Crystal & Symmetry & Method & Result \\
\hline
C$_{11}$H$_{14}$N$_{2}$O & C2/c & r2SCAN+rVV10 & mean net atomic charge of C from Bader analysis 0.28 e; mean net atomic charge of H from Bader analysis 0.06 e; mean net atomic charge of O from Bader analysis -1.22 e; mean net atomic charge of N from Bader analysis -1.34 e \\
La$_{2}$NiPtSi$_{4}$ & Amm2 & r²SCAN & mean net atomic charge of La from Bader analysis 1.49 e; mean net atomic charge of Ni from Bader analysis -0.31 e; mean net atomic charge of Pt from Bader analysis -1.63 e; mean net atomic charge of Si from Bader analysis -0.26 e \\
ordered Sc$_{3}$Ga$_{0.5}$Al$_{0.5}$ & P4/mmm & r²SCAN & mean net atomic charge of Ga from Bader analysis -2.37 e; mean net atomic charge of Al from Bader analysis -2.38 e \\
SrCuZn$_{2}$ & R3m & r²SCAN & mean net atomic charge of Sr from Bader analysis 1.34 e; mean net atomic charge of Cu from Bader analysis -0.61 e; mean net atomic charge of Zn from Bader analysis -0.36 e \\
SrRhSi$_{2}$ & R$\bar{3}$m & r²SCAN & mean net atomic charge of Sr from Bader analysis 1.35 e; mean net atomic charge of Rh from Bader analysis -1.36 e; mean net atomic charge of Si from Bader analysis 0.00 e \\
GdTlPo$_{2}$ & R$\bar{3}$m & r2SCAN+rVV10 & mean net atomic charge of Gd from Bader analysis 1.67 e; mean net atomic charge of Tl from Bader analysis 0.43 e; mean net atomic charge of Po from Bader analysis -1.05 e \\
TiCuAu$_{2}$ & Pmmn & r²SCAN & mean net atomic charge of Ti from Bader analysis 1.59 e; mean net atomic charge of Cu from Bader analysis 0.10 e; mean net atomic charge of Au from Bader analysis -0.84 e \\
ordered Mg$_{2.75}$Zn$_{2.25}$Cu & Cmmm & r²SCAN & mean net atomic charge of Mg from Bader analysis 1.53 e; mean net atomic charge of Cu from Bader analysis -1.50 e; mean net atomic charge of Zn from Bader analysis -1.20 e \\
Mg$_{2}$AlSi$_{2}$ & P4/mbm & r²SCAN & mean net atomic charge of Mg from Bader analysis 1.59 e; mean net atomic charge of Al from Bader analysis 1.23 e; mean net atomic charge of Si from Bader analysis -2.21 e \\
LaYSc3 & C2/m & r²SCAN & mean net atomic charge of La from Bader analysis 0.13 e; mean net atomic charge of Y from Bader analysis 0.86 e; mean net atomic charge of Sc from Bader analysis -0.33 e \\
Ca$_{2}$Ir$_{3}$AuGe$_{4}$ & P$\bar{4}$m2 & r²SCAN & mean net atomic charge of Ca from Bader analysis 1.45 e; mean net atomic charge of Ir from Bader analysis -1.15 e; mean net atomic charge of Au from Bader analysis -0.63 e; mean net atomic charge of Ge from Bader analysis 0.30 e \\
Ba$_{2}$SrIn$_{3}$ & Cmmm & r²SCAN & mean net atomic charge of Ba from Bader analysis 1.12 e; mean net atomic charge of Sr from Bader analysis 1.29 e; mean net atomic charge of In from Bader analysis -1.17 e \\
HfP$_{2}$O$_{6}$F$_{2}$ & P$\bar{3}$m1 & r2SCAN+rVV10 & mean net atomic charge of Hf from Bader analysis 2.89 e; mean net atomic charge of P from Bader analysis 3.94 e; mean net atomic charge of O from Bader analysis -1.52 e; mean net atomic charge of F from Bader analysis -0.83 e \\
Cs$_{4}$LiCa$_{3}$Br$_{12}$ & Im$\bar{3}$m & r2SCAN+rVV10 & mean net atomic charge of Cs from Bader analysis 0.87 e; mean net atomic charge of Li from Bader analysis 0.91 e; mean net atomic charge of Ca from Bader analysis 1.54 e; mean net atomic charge of Br from Bader analysis -0.75 e \\
YCu9Ga2 & I41/amd & r²SCAN & mean net atomic charge of Y from Bader analysis 1.81 e; mean net atomic charge of Cu from Bader analysis -0.22 e; mean net atomic charge of Ga from Bader analysis 0.10 e \\
ZrCo2Ga3 & Cmcm & r²SCAN & mean net atomic charge of Zr from Bader analysis 1.47 e; mean net atomic charge of Co from Bader analysis -0.61 e; mean net atomic charge of Ga from Bader analysis -0.09 e \\
CsAgMoCl6 & P312 & r2SCAN+U+rVV10 & mean net atomic charge of Cs from Bader analysis 0.90 e; mean net atomic charge of Ag from Bader analysis 0.66 e; mean net atomic charge of Mo from Bader analysis 2.00 e; mean net atomic charge of Cl from Bader analysis -0.59 e \\
Sr3CoTaO7 & Fmm2 & r2SCAN+U & mean net atomic charge of Sr from Bader analysis 1.61 e; mean net atomic charge of Co from Bader analysis 1.68 e; mean net atomic charge of Ta from Bader analysis 3.00 e; mean net atomic charge of O from Bader analysis -1.36 e \\
Ba$_{2}$Mg$_{6}$Sn$_{3}$ & P$\bar{6}$2m & r²SCAN & mean net atomic charge of Ba from Bader analysis 1.22 e; mean net atomic charge of Mg from Bader analysis 1.18 e; mean net atomic charge of Sn from Bader analysis -2.78 e \\
Y$_{2}$Au$_{2}$Ga$_{3}$ & C2/m & r²SCAN & mean net atomic charge of Y from Bader analysis 1.70 e; mean net atomic charge of Au from Bader analysis -1.43 e; mean net atomic charge of Ga from Bader analysis -0.18 e \\
PtP$_{2}$O$_{6}$ & Pmna & r²SCAN & mean net atomic charge of Pt from Bader analysis 1.04 e; mean net atomic charge of P from Bader analysis 3.87 e; mean net atomic charge of O from Bader analysis -1.46 e \\
YMg$_{2}$Au & Cmcm & r²SCAN & mean net atomic charge of Y from Bader analysis 1.49 e; mean net atomic charge of Au from Bader analysis -3.46 e \\
Hf$_{2}$Rh$_{4}$Pd$_{2}$B & I4/mmm & r²SCAN & mean net atomic charge of Hf from Bader analysis 1.84 e; mean net atomic charge of Rh from Bader analysis -0.68 e; mean net atomic charge of Pd from Bader analysis -0.60 e; mean net atomic charge of B from Bader analysis 0.24 e \\
Zn$_{3}$Al$_{5}$ & P4/mmm & r²SCAN & mean net atomic charge of Zn from Bader analysis -0.18 e; mean net atomic charge of Al from Bader analysis 0.11 e \\